Q: What does PBEsol+U give for La5V2O12 (space group C2)?
A: The highest polar LO phonon frequency is 751 cm-1.

Q: What does r2SCAN meta-GGA give for PtPb4 (space group P4/nbm)?
A: The K0 is 53 GPa.

Q: What does r2SCAN meta-GGA give for CaSc3(BO3)4 (space group R32)?
A: The Sc NQCC (absolute value) is 10.3 MHz and the highest zero-field quadrupole resonance frequency of the Sc nuclei is 2.15 MHz.

Task: estimate the r2SCAN meta-GGA result for CsNaReH9 (space group Pnma).
Answer: mean atomic volume 12 Å³/atom

Q: What does r2SCAN meta-GGA give for K2TlTaSe4 (space group I-42m) (-3.6% biaxial strain in (001), no Poisson relaxation)?
A: The strain-induced change in total energy is 12.81 meV atom⁻¹ and the mean biaxial stress (tension positive) is -1.945 GPa.

Task: estimate the r2SCAN+U result for Ba2FeO4 (space group P21/c).
Answer: ∂Eg/∂p 10.5 meV/GPa, calculated band-gap deformation potential dE_g/d ln V -0.66 eV, calculated V(∂Eg^dir/∂V) -0.49 eV, volume scaling exponent of the magnetic moment 0.14 and modulus of hydrostatic compression 63.4 GPa

Q: What does HSE06 hybrid DFT give for VSn3S4Te4 (space group C2)?
A: The highest spin magnetic moment among all atomic sites is 1.684 Bohr magnetons.

Q: What does r2SCAN's bands fitted to HSE06's (with spin-orbit coupling) give for Zn2Mo3O8 (space group P63mc) (temperature: 900, bands: hse06, carriers: electrons, doping: 19)?
A: The Eg used (HSE06+SOC) is 2.91 eV.

Q: What does r2SCAN meta-GGA give for MnNiGa2 (space group P4/mmm)?
A: The G is 54.0 GPa, the Young modulus is 141 GPa, the Poisson ratio (ν) is 0.31, the crystallographic density Dx is 8.14 g/cm^3 and the universal elastic anisotropy index is 2.1.

Q: What does r2SCAN + SOC give for CuScZrS4 (space group Imma) (remark: The undoped crystal's own electrons and holes change the coefficient by 10 μV/K or more up to 10¹⁹ per cm³ at 300 K, up to 10²⁰ at 600 K and up to 10²⁰ at 900 K, and the second set's often at heavier doping and lower temperature too. Those values, of which some even have their sign reversed, hang on the gap, and on giving electrons and holes the same relaxation time. r2SCAN usually makes a gap too narrow. HSE06 gives these bands a gap of 0.74 eV)?
A: The intrinsic S at T = 300 K (DOS scattering model) is -156 uV/K, the intrinsic S at T = 600 K (DOS scattering model) is -102 uV/K and the intrinsic S at T = 900 K (DOS scattering model) is -82 uV/K.

Task: estimate the r2SCAN meta-GGA result for Li7P3S11 (space group P-1).
Answer: Bader partial charge averaged over Li sites 0.90 e, Bader partial charge averaged over P sites 1.60 e and Bader partial charge averaged over S sites -1.01 e

Task: estimate the r2SCAN meta-GGA result for BaMgAgGa (space group R3m) ([0001] axis strained by +3.6%, remaining dimensions unchanged).
Answer: mean nearest-neighbour (NN) spacing 2.923 Å, minimum first-shell coordination distance d_min of Ag 2.755 Å and longest Ag bond length in the first coordination shell 2.880 Å

Q: What does r2SCAN + SOC give for LiMg14MnO16 (space group Pmmm)?
A: The spin magnetization is 0.16 T.

Task: estimate the HISS result for the (11-20) surface of YNi4GaAl2 (space group R-3m) (6.0 Å film).
Answer: workfunction 4.5 eV

Q: What does r2SCAN meta-GGA give for Cu2ZnTiS4 (space group I-4)?
A: The calculated Eg (direct) is 1.245 eV.

Q: What does Boltzmann equation in r2SCAN give for ErWB4 (space group Pbam)?
A: The relative coherence contribution to the lattice thermal conductivity at 300 K (BTE, r2SCAN) is 1.61 % and the mean phonon Γ/ω at 300 K (r2SCAN BTE) is 0.35 %.